Simulation summary

Calculations on CaY3Ir [P21/m, no. 11] with r²SCAN yield a volume per atom of 30.5 Å³/atom.